Computed values

crystal & symmetry & system & method & remark & result & measured \\
\hline
orthorhombic ordered Ba₀.₅Sr₂.₅SiO₅ & Fmm2 & - & DFT (PBEsol) & - & ⟨ε_∞⟩ 3.604; long-wavelength refractive index n_∞ averaged over polarisation directions 1.898 & - \\
monoclinic strontium plumbate & C2/m & - & DFT (PBEsol) & doubtful & ⟨ε_∞⟩ 5.175; long-wavelength refractive index n_∞ averaged over polarisation directions 2.275 & - \\
cubic CsF₆KSi & F4̄3m & - & DFT (PBEsol) & - & ⟨ε_∞⟩ 1.967; long-wavelength refractive index n_∞ averaged over polarisation directions 1.402; double refraction (n_e − n_o) 0.000 & - \\
rhombohedral C₆HfSi₅ & R3 & -1.5% isotropic strain within the (0001) plane & r2SCAN+D3(BJ) & - & ⟨ε_∞⟩ 7.850; long-wavelength refractive index n_∞ averaged over polarisation directions 2.802; double refraction (n_e − n_o) 0.087 & - \\
trigonal barium metaphosphate & P3̄1m & - & DFT (LDA) & - & ⟨ε_∞⟩ 3.272; long-wavelength refractive index n_∞ averaged over polarisation directions 1.809; double refraction (n_e − n_o) 0.009 & BaP2O6 (amorphous): refractive index 1.585 (at 589.3 nm, melt-quenched metaphosphate glass, nominal composition) \\
orthorhombic Ag₃S₂Se₂V & Cmm2 & at the lattice parameters of Na₃VS₂Se₂ & DFT (r2SCAN) & doubtful & ⟨ε_∞⟩ 3.708; long-wavelength refractive index n_∞ averaged over polarisation directions 1.925 & - \\
trigonal tin dioxide & P3₂21 & - & DFT (r2SCAN) & - & ⟨ε_∞⟩ 3.475; long-wavelength refractive index n_∞ averaged over polarisation directions 1.864; double refraction (n_e − n_o) 0.038 & SnO2 (P42/mnm): refractive index 1.997 (at 589 nm); SnO2 (cassiterite, P42/mnm): size of the birefringence 0.1 (single crystal, at 589 nm); SnO2 (rutile, P42/mnm): electronic permittivity 4 \\
monoclinic AgH₃IN & P2₁/m & - & DFT (r2SCAN) & - & ⟨ε_∞⟩ 3.784; long-wavelength refractive index n_∞ averaged over polarisation directions 1.945 & - \\
cubic O₈Zn₆Zr & Fm3̄m & - & DFT (PBEsol) & doubtful & ⟨ε_∞⟩ 5.168; long-wavelength refractive index n_∞ averaged over polarisation directions 2.273 & - \\
monoclinic ordered Cs₀.₅Na₀.₅InBr₂ & P2/m & - & EV93 & - & ⟨ε_∞⟩ 3.486; long-wavelength refractive index n_∞ averaged over polarisation directions 1.867 & - \\
LaAu5F8 & I-4m2 & - & DFT (PBEsol) & doubtful & ⟨ε_∞⟩ 5.484; long-wavelength refractive index n_∞ averaged over polarisation directions 2.342 & - \\
BaTiP2S8 & P-3 & - & r2SCAN+D3(BJ)-ATM & doubtful & ⟨ε_∞⟩ 8.864; long-wavelength refractive index n_∞ averaged over polarisation directions 2.977 & - \\
trigonal GeHInSr & P3m1 & - & DFT (PBEsol) & doubtful & ⟨ε_∞⟩ 17.29; long-wavelength refractive index n_∞ averaged over polarisation directions 4.159 & - \\
tetragonal Cl₈HfTh & I4̄m2 & - & DFT (r2SCAN) & - & ⟨ε_∞⟩ 3.826; long-wavelength refractive index n_∞ averaged over polarisation directions 1.956; double refraction (n_e − n_o) -0.126 & - \\
tetragonal ordered BeZn₀.₅Hg₀.₅S₂ & P4̄2m & +0.5% isotropic strain within the (001) plane & AK13 & - & ⟨ε_∞⟩ 5.297; long-wavelength refractive index n_∞ averaged over polarisation directions 2.302; double refraction (n_e − n_o) 0.054 & - \\
2H-barium nickelate & P6₃/mmc & +3% isotropic strain within the (0001) plane & DFT (PBEsol) & doubtful & ⟨ε_∞⟩ 6.070; long-wavelength refractive index n_∞ averaged over polarisation directions 2.464 & - \\
tetragonal ordered Zr₀.₅Ti₀.₅O₂ & I4₁md & - & DFT (PBEsol) & - & ⟨ε_∞⟩ 6.403; long-wavelength refractive index n_∞ averaged over polarisation directions 2.530; double refraction (n_e − n_o) 0.174 & Zr0.5Ti0.5O2 (Pbcn): refractive index 2.2 (film, at 500 nm) \\
tetragonal F₄La₂Se₂Sr & I4/mmm & - & EV93 & - & ⟨ε_∞⟩ 4.817; long-wavelength refractive index n_∞ averaged over polarisation directions 2.195 & - \\
monoclinic Ag₃NbS₂SeTe & Cm & +2% isotropic strain within the (001) plane & r2SCAN+D3(BJ)-ATM & - & ⟨ε_∞⟩ 5.246; long-wavelength refractive index n_∞ averaged over polarisation directions 2.291 & - \\
K2HfBr6 & C2/m & on the lattice of Tl2HfBr6 & DFT (PBEsol) & - & ⟨ε_∞⟩ 3.578; long-wavelength refractive index n_∞ averaged over polarisation directions 1.892 & - \\